Calculated properties

melt-quenched amorphous Ti–O (33.3 at.% Ti and 66.7 at.% O), interstitial silver, site-averaged by HSE (remark: this method missed its lab check; a learned potential made the glass; only 2 of 6 sites gave a value) -> vertical charge transition level above the VBM, charge 0 to +1 2.76 eV, energy separation from the vertical 0 → +1 level up to the conduction band edge 1.45 eV
melt-quenched amorphous Hf–O (33.3 at.% Hf and 66.7 at.% O), interstitial carbon, site-averaged by HSE (remark: this method missed its lab check; a learned potential made the glass) -> vertical charge transition level above the VBM, charge -3 to -2 2.07 eV, energy separation from the vertical -3 → -2 level up to the conduction band edge 3.54 eV, vertical charge transition level above the VBM, charge -3 to -4 4.86 eV, energy separation from the vertical -3 → -4 level up to the conduction band edge 0.75 eV, vertical charge transition level above the VBM, charge -4 to -3 2.54 eV, energy separation from the vertical -4 → -3 level up to the conduction band edge 3.08 eV